First-principles data

At the r²SCAN level, tetragonal Ni4Cu5 intermetallic (I4/mmm, no. 139) shows an ε2^inter(0.5 eV) of 53, an ε2^inter(0.75 eV) of 30, an ε2^inter(1 eV) of 30, an ε2^inter(1.25 eV) of 32, an ε2^inter(1.5 eV) of 24 and an ε2^inter(2 eV) of 16.